Computed values

Crystal; Symmetry; Theory; Magnetic moment [μB per formula unit]
rhombohedral strontium molybdenum oxide Sr3Mo2O9; R-3c; r2SCAN; 0.00